Computed values

| Compound | Space group | System | Functional | Remark | Result |
|---|---|---|---|---|---|
| triclinic Mg2Cr2O7 (magnesium chromium oxide) | P-1 | - | r²SCAN+U | - | bandgap pressure coefficient α_P -8.7 meV/GPa; computed ∂E_g/∂(ln V) 0.78 eV; computed hydrostatic deformation potential of the lowest direct gap (dE/d ln V) 0.83 eV; logarithmic volume derivative of the magnetic moment 0.02; bulk modulus B 90.4 GPa |
| cubic K2HfTeO6 | Fm-3m | - | HSE06+BSE | - | binding energy E_bind of the lowest momentum-direct exciton 0.612 eV; refractive index n at 589 nm with electron-hole interaction 1.998 |
| Li2BaHfS4 | I-42m | - | r²SCAN | - | in-plane (ab) hole effective mass 1.3 m0; effective hole mass along the crystallographic c axis 1.0 m0 |
| corundum-type Mg4Nb2O9 | - | evaluated at temperature T = 600 K | r²SCAN | - | κ_ph ∥ a 3.8 W/(m K); κ_lat (b axis) 3.8 W/(m K); lattice thermal conductivity κ_l in the c direction 3.8 W/(m K) |
| orthorhombic Ba5Si2N6 | P2_12_12_1 | silicon-on-nitrogen antisite (Si_N), Wyckoff site 4a, x = 0.14, y = 0.56, z = 0.56 | r²SCAN with HSE06 band edges | further charges may be stable | ZPL for capture of a valence-band hole (initial charge state -1) 1.49 eV; lattice relaxation energy for hole capture by the -1 charge state 0.39 eV; average phonon energy for hole capture in charge state -1 46 meV; emission maximum assuming radiative hole capture by a center of charge -1 1.10 eV; spectral width of the emission at room temperature (h⁺ capture, initial q = -1) 0.37 eV |
| tetragonal Y-Pd-Al compound YPd5Al2 | I4/mmm | dilute Cu solute | r²SCAN | it replaces Al; with a chemical potential of -1.57 eV for the replaced atom | enthalpy of solution from the pure element 0.09 eV |
| Nb2Ru5Ir | Pmmm | - | r²SCAN+rVV10 | - | density of states within about 0.2 eV of the Fermi energy 1.012 states/eV per atom |
| monoclinic Na2Cu2PoO6 | C2/m | - | r²SCAN+U | - | ⟨q_Bader⟩(Na) 0.88 e; ⟨q_Bader⟩(Cu) 1.18 e; ⟨q_Bader⟩(Po) 2.94 e; ⟨q_Bader⟩(O) -1.18 e |
| rhombohedral RbK2BiI6 (rubidium potassium bismuth iodide) | R3 | cesium substituting for potassium (Cs_K) (site 1 of 2), 1 out of 8 | vdW-DF3-opt2 | doubtful: it includes the strain energy of another functional's geometry | substitutional energy -0.17 eV |
| Ag3CuCl4 | I-42m | +1.2% biaxial strain in the (100) plane | GFN1-xTB (tight binding) | without LO-TO splitting | maximum zone-center phonon frequency (no LO-TO splitting) 246 cm-1 |
| tetragonal Cu4TiSe4 (copper titanium selenide) | I-42m | - | r²SCAN | - | bulk modulus divided by modulus of rigidity 2.13; v_l 4.41 km/s; speed of sound (transverse waves) 2.37 km/s; average acoustic velocity 2.64 km/s; T_Debye 291 K; theoretical minimum κ_L 0.70 W/(m K) |
| triclinic Fe2B2O5 (iron pyroborate) | P-1 | - | r²SCAN+U | - | E_f -2.16 eV per atom |
| CrSe2 | P-3m1 | - | r²SCAN+rVV10 | - | sliding energy barrier 5.55 meV/Å²; interlayer sliding barrier (at the harder gap if there are two) 5.55 meV/Å² |
| trigonal Cd2Cu4S3Se3 | P3m1 | - | PET-MAD-S 1.6 (machine-learned potential) | - | volume 20.9 Å^3/atom |
| P63/m PrBr3(10-11) on I41/amd Mg2NF(001) | - | - | r²SCAN+rVV10 | - | ideal work of separation (W_sep) 0.46 J/m^2; minimum atom–atom distance between film and substrate 2.42 Å; interfacial dipole energy 1.65 eV |
| rhombohedral ScIn4N5 (scandium indium nitride) | R3m | - | r²SCAN | - | volumetric mass density 6.43 g/cm3; ΔE vs. competing phases 100 meV atom⁻¹; E_coh per atom 4.17 eV per atom |